Computed values

trigonal Mg3Be3Se5Te [P3m1, trigonal] | PET-OMat-S+D3(BJ) (machine-learned potential) | formation energy per atom: -0.85 eV atom⁻¹
tetragonal Cs2SbBr5 [I4mm, tetragonal] | a photodiode's simulation (drift-diffusion, with HSE06's gap and AMSET on r2SCAN's bands) | efficiency-bandwidth product: 0.00 GHz | quantum efficiency η at λ = 355 nm: 0.00 %
amorphous Si77N13H10 at 2.228 g/cm³ | r2SCAN+rVV10 (remark: a learned potential made the glass) | Young's modulus (Y): 108.987 GPa | average coordination number: 3.821 | average bond length d_avg: 2.227 Å | formation energy E_f: -0.005 eV atom⁻¹ | hydrostatic pressure: -1.502 GPa
triclinic In(SeO3)F [P-1, triclinic], at a temperature of 300 K | DFT (r2SCAN) | κ_L: 2.7 W m-1 K-1 | lattice thermal conductivity κ_l in the absence of isotopic disorder: 2.7 W m-1 K-1 | lattice contribution to the thermal conductivity with 100 nm grains: 2.2 W m-1 K-1 | lattice thermal diffusivity: 1.2 mm²/s | C_V per unit volume: 2.27 MJ/(m³ K) | heat-capacity-weighted relative anharmonic linewidth (% of phonon frequency): 3.6
HfNbMn2 [P4/mmm] | DFT (r2SCAN) | absolute value of eQV_zz/h at the niobium nucleus: 14.0 MHz | highest-frequency Nb NQR line: 2.34 MHz | EFG tensor eigenvalue V_zz for Mn: 1.88 ×10²¹ V/m² | EFG asymmetry parameter η at the Mn site: 0.39 | absolute value of eQV_zz/h at the manganese nucleus: 15.0 MHz | highest-frequency Mn NQR line: 4.38 MHz
rhombohedral HfS2 [R-3m, rhombohedral], at a temperature of 300 K | r2SCAN+rVV10 | κ-weighted median phonon group velocity for transport along the least conductive direction: 1.5 km s⁻¹ | median lifetime of phonons carrying heat along the worst-conducting direction: 48 ps
monoclinic K2Cu2PuTe4 [C2/m, monoclinic] | r2SCAN+rVV10 | D(E_F): 0.49 per eV per atom
GaN/In0.25Al0.625Ga0.125N heterostructure, coherently strained to (0001)-oriented GaN | HSE06 + spin-orbit coupling | calculated E_g(first layer): 3.223 eV | calculated E_g(second layer): 3.343 eV